According to r2SCAN+rVV10, C6H6ClO2PSn (space group P-1) has a number of electrons in occupied 3p states per Cl atom of 5.5 and an occupied Cl 3p band center relative to the valence band maximum of -1.85 eV.
At the r2SCAN+rVV10 level, FrCl5 (space group C2/m) shows a number of electrons in occupied 3p states per Cl atom of 5.2 and an occupied Cl 3p band center relative to the valence band maximum of -2.01 eV.
According to r2SCAN+rVV10, C15H15I2NO4S2 (space group P-1) has a number of electrons in occupied 2p states per C atom of 2.6, an occupied C 2p band center relative to the valence band maximum of -5.89 eV, a number of electrons in occupied 1s states per H atom of 0.7, an occupied H 1s band center relative to the valence band maximum of -5.95 eV, a number of electrons in occupied 2p states per O atom of 4.2 and an occupied O 2p band center relative to the valence band maximum of -5.33 eV.
At the r2SCAN+rVV10 level, Ba2CdZnO2Te2 (space group P3m1) shows a number of electrons in occupied 5p states per Ba atom of 5.9, an occupied Ba 5p band center relative to the valence band maximum of -11.78 eV, a number of electrons in occupied 4d states per Cd atom of 9.9, an occupied Cd 4d band center relative to the valence band maximum of -8.04 eV, a number of electrons in occupied 3d states per Zn atom of 9.9 and an occupied Zn 3d band center relative to the valence band maximum of -6.28 eV.
At the DFT (r2SCAN) level, Ti4Rh5Ga (space group P4/mmm) shows a number of electrons in occupied 3d states per Ti atom of 2.7, an occupied Ti 3d band centre relative to E_F of -2.92 eV, a number of electrons in occupied 4d states per Rh atom of 8.3, an occupied Rh 4d band centre relative to E_F of -3.54 eV, a number of electrons in occupied 4s states per Ga atom of 1.1 and an occupied Ga 4s band centre relative to E_F of -7.88 eV.
At the r2SCAN+rVV10 level, C20H14CdO10 (space group P-1) shows a number of electrons in occupied 4d states per Cd atom of 10, an occupied Cd 4d band center relative to the valence band maximum of -6.00 eV, a number of electrons in occupied 1s states per H atom of 0.6, an occupied H 1s band center relative to the valence band maximum of -5.81 eV, a number of electrons in occupied 2p states per C atom of 2.6 and an occupied C 2p band center relative to the valence band maximum of -4.93 eV.
According to DFT (r2SCAN), Y2Ti3Ge4 (space group P2_1/c) has a number of electrons in occupied 4d states per Y atom of 2.2, an occupied Y 4d band centre relative to E_F of -2.48 eV, a number of electrons in occupied 3d states per Ti atom of 2.9, an occupied Ti 3d band centre relative to E_F of -1.54 eV, a number of electrons in occupied 4s states per Ge atom of 1.4 and an occupied Ge 4s band centre relative to E_F of -8.82 eV.
According to r2SCAN+rVV10, C14H13N3O7Zn (space group P-1) has a number of electrons in occupied 2p states per N atom of 3.0, an occupied N 2p band center relative to the valence band maximum of -5.29 eV, a number of electrons in occupied 1s states per H atom of 0.6, an occupied H 1s band center relative to the valence band maximum of -6.20 eV, a number of electrons in occupied 3d states per Zn atom of 10 and an occupied Zn 3d band center relative to the valence band maximum of -4.52 eV.